film of monoclinic MoO$_{2}$(010) on α-B$_{6}$O(0001) | r2SCAN+rVV10 | shortest distance across: 1.39 Å | interface dipole: 1.36 eV
film of tetragonal V$_{3}$B$_{2}$(201) on cubic CdS(110) | r2SCAN+rVV10 | shortest distance across: 2.29 Å | interface dipole: 0.168 eV
film of orthorhombic SrBi$_{2}$Ta$_{2}$O$_{9}$(100) on cubic C(100) | r2SCAN+rVV10 | shortest distance across: 1.23 Å
film of orthorhombic ZrGe$_{2}$(010) on rock-salt ErAs(100) | r2SCAN+rVV10 | shortest distance across: 2.66 Å
film of tetragonal Ta$_{2}$B(101) on tetragonal Ga$_{2}$AsP(100) [zincblende (110)] | r2SCAN+rVV10 | shortest distance across: 2.03 Å | interface dipole: -0.81 eV
film of cubic RuAl(110) on rhombohedral B$_{6}$P(10-11), fit 2 | r2SCAN+rVV10 | shortest distance across: 2.20 Å | interface dipole: -0.893 eV
film of hexagonal AuSn(0001) on cubic LaN(100) | r2SCAN+rVV10 | shortest distance across: 2.13 Å
film of cubic AcH$_{2}$(110) on δ-ZnCl$_{2}$(010) | r2SCAN+rVV10 | shortest distance across: 2.16 Å | interface dipole: -2.88 eV
film of L12 ScRh$_{3}$(111) on trigonal PtS$_{2}$(0001) | r2SCAN+rVV10 | shortest distance across: 2.28 Å | interface dipole: -1.08 eV
Fd-3m MgCu2(111) on P-3m1 ZrSe2(0001) | r2SCAN+rVV10 | shortest distance across: 2.46 Å | interface dipole: -1.28 eV
film of cubic InAs(100) on cubic CdSe(100), fit 3 | r2SCAN+rVV10 | shortest distance across: 2.59 Å
film of tetragonal TiAl(110) on cubic CdS(110) | r2SCAN+rVV10 | shortest distance across: 2.44 Å | interface dipole: -0.265 eV
film of cubic LaRh$_{2}$(100) on antiperovskite Sr$_{3}$BiN(100), fit 2 | r2SCAN+rVV10 | shortest distance across: 1.95 Å | interface dipole: 1.61 eV
film of cubic TaN(100) on tetragonal RbAlF$_{4}$(100), fit 2 | r2SCAN+rVV10 | shortest distance across: 2.18 Å | interface dipole: 1.27 eV
film of C49 ZrSi$_{2}$(010) on hexagonal GaN(10-10) | r2SCAN+rVV10 | shortest distance across: 1.82 Å | interface dipole: 1.37 eV
P42/nmc ZrO2(100) on P41212 SiO2(100), fit 2 | r2SCAN+rVV10 | shortest distance across: 1.62 Å